First-principles data

Q: What does DFT-r2SCAN give for delta-AlH3O3 (at T = 300 K)?
A: The frequency at 50% cumulative lattice thermal conductivity is 114 cm-1 and the frequency at 90% cumulative lattice thermal conductivity is 228 cm-1.

Q: What does r²SCAN+rVV10 give for La2NI3 (C2/m) (at 600 K)?
A: The frequency at 50% cumulative lattice thermal conductivity is 34 cm-1 and the frequency at 90% cumulative lattice thermal conductivity is 117 cm-1.

Q: What does DFT-r2SCAN give for arsenopyrite (AsFeS) (at T = 300 K)?
A: The frequency at 50% cumulative lattice thermal conductivity is 106 cm-1 and the frequency at 90% cumulative lattice thermal conductivity is 192 cm-1.

Task: estimate the DFT-r2SCAN result for BaSi7P10 (P1) (at 600 K).
Answer: frequency at 50% cumulative lattice thermal conductivity 45 cm-1 and frequency at 90% cumulative lattice thermal conductivity 203 cm-1

Q: What does DFT-r2SCAN give for Sr2YMnS5 (Cmc21) (at 600 K)?
A: The frequency at 50% cumulative lattice thermal conductivity is 44 cm-1 and the frequency at 90% cumulative lattice thermal conductivity is 128 cm-1.

Q: What does r²SCAN+rVV10 give for PtSe4 (P2_1/c) (at T = 600 K)?
A: The frequency at 50% cumulative lattice thermal conductivity is 35 cm-1 and the frequency at 90% cumulative lattice thermal conductivity is 105 cm-1.

Task: estimate the r²SCAN+rVV10 result for GaS3Te (P2_1/c) (at T = 300 K).
Answer: frequency at 50% cumulative lattice thermal conductivity 33 cm-1 and frequency at 90% cumulative lattice thermal conductivity 152 cm-1

Q: What does DFT-r2SCAN give for Ba2HfO6Ti (P4mm) (at T = 600 K)?
A: The frequency at 50% cumulative lattice thermal conductivity is 77 cm-1 and the frequency at 90% cumulative lattice thermal conductivity is 313 cm-1.

Q: What does DFT-r2SCAN give for ClO3RbU (P2_1/m) (at T = 300 K)?
A: The frequency at 50% cumulative lattice thermal conductivity is 58 cm-1 and the frequency at 90% cumulative lattice thermal conductivity is 496 cm-1.

Task: estimate the r²SCAN+U result for Y2Co(SO4)2(TeO3)2 (P-1) (at 300 K).
Answer: frequency at 50% cumulative lattice thermal conductivity 49 cm-1

Task: estimate the DFT-r2SCAN result for AgAuO4Sr2 (C2/m) (at T = 600 K).
Answer: frequency at 50% cumulative lattice thermal conductivity 54 cm-1 and frequency at 90% cumulative lattice thermal conductivity 175 cm-1

Task: estimate the DFT-r2SCAN result for dolomite-type B2O6SnSr (at T = 300 K).
Answer: frequency at 50% cumulative lattice thermal conductivity 67 cm-1 and frequency at 90% cumulative lattice thermal conductivity 163 cm-1

Task: estimate the DFT-r2SCAN result for MgO6TeTi (P-31c) (at T = 300 K).
Answer: frequency at 50% cumulative lattice thermal conductivity 75 cm-1 and frequency at 90% cumulative lattice thermal conductivity 179 cm-1

Task: estimate the DFT-r2SCAN result for Lu4Zr3O12 (P1) (at 600 K).
Answer: frequency at 50% cumulative lattice thermal conductivity 47 cm-1 and frequency at 90% cumulative lattice thermal conductivity 170 cm-1

Q: What does DFT-r2SCAN give for O24P6Sn3W (R3) (at T = 300 K)?
A: The frequency at 50% cumulative lattice thermal conductivity is 52 cm-1.

Q: What does r²SCAN+rVV10 give for LaScSe3 (Pnma) (at T = 600 K)?
A: The frequency at 50% cumulative lattice thermal conductivity is 54 cm-1 and the frequency at 90% cumulative lattice thermal conductivity is 152 cm-1.

Q: What does r²SCAN+rVV10 give for PSbSr2Zn (Cmc2_1) (at T = 600 K)?
A: The frequency at 50% cumulative lattice thermal conductivity is 42 cm-1 and the frequency at 90% cumulative lattice thermal conductivity is 108 cm-1.

Task: estimate the r²SCAN+U result for LiMnFeO4 (Imma) (at 300 K).
Answer: frequency at 50% cumulative lattice thermal conductivity 76 cm-1 and frequency at 90% cumulative lattice thermal conductivity 173 cm-1

Q: What does DFT-r2SCAN give for Sc2S3 (Pnma) (at 600 K)?
A: The frequency at 50% cumulative lattice thermal conductivity is 70 cm-1 and the frequency at 90% cumulative lattice thermal conductivity is 303 cm-1.

Q: What does DFT-r2SCAN give for HgP2 (Pna2_1) (at T = 300 K)?
A: The frequency at 50% cumulative lattice thermal conductivity is 25 cm-1 and the frequency at 90% cumulative lattice thermal conductivity is 143 cm-1.

Task: estimate the r²SCAN+rVV10 result for Bi2GeSe4 (R3m) (at 300 K).
Answer: frequency at 50% cumulative lattice thermal conductivity 39 cm-1 and frequency at 90% cumulative lattice thermal conductivity 83 cm-1

Q: What does r²SCAN+U give for CoSnO3 (R3c) (at 600 K)?
A: The frequency at 50% cumulative lattice thermal conductivity is 68 cm-1 and the frequency at 90% cumulative lattice thermal conductivity is 198 cm-1.

Task: estimate the DFT-r2SCAN result for monoclinic FOSc (P2_1/c) (at T = 600 K).
Answer: frequency at 50% cumulative lattice thermal conductivity 131 cm-1 and frequency at 90% cumulative lattice thermal conductivity 460 cm-1

Q: What does r²SCAN+rVV10 give for Ba2S8Zr3 (C2/m) (at T = 600 K)?
A: The frequency at 50% cumulative lattice thermal conductivity is 33 cm-1 and the frequency at 90% cumulative lattice thermal conductivity is 108 cm-1.